Computed values

SOGGA run on triclinic CrPtF6 [#2], spins alternating (010) planes finished: net spin moment = 0.00 μ_B/atom
r2SCAN+rVV10 run on monoclinic MoPt2S6 [#12], on the lattice of MoPt2Se6 finished: net spin moment = 0.22 μ_B/atom
HSEsol run on ThCr2Si2-type TbFe2Ge2 [I4/mmm], (100) surface, 5.9 Å film finished: net spin moment = 2.19 μ_B/atom
r2SCAN+rVV10 run on CoRuSe2 [P-4m2] finished: net spin moment = 0.00 μ_B/atom
r2SCAN+rVV10 run on AlTaWO7 [P-1] finished: net spin moment = 0.00 μ_B/atom
r2SCAN+rVV10 run on orthorhombic Ba2AlSbTe2 [#62] finished: net spin moment = 0.00 μ_B/atom
r2SCAN meta-GGA run on hexagonal gadolinium oxide, +5.4% shear strain between [11-20] and [1-100] finished: net spin moment = 2.80 μ_B/atom
DFT (PBEsol) run on cubic Mn2RhIn [#216] (remark: not the ground state) finished: net spin moment = 1.87 μ_B/atom
r2SCANh run on BaLaYHfO6 [P21] finished: net spin moment = 0.00 μ_B/atom
r2SCAN meta-GGA run on cubic Sc4Ni3Ru [#229] (remark: the magnetic order is undecided) finished: net spin moment = 0.00 μ_B/atom
HSE06 hybrid DFT run on HgAl2S4 [I-4] finished: net spin moment = 0.00 μ_B/atom
r2SCAN meta-GGA run on tetragonal Ti8Zn [#139] finished: net spin moment = 0.00 μ_B/atom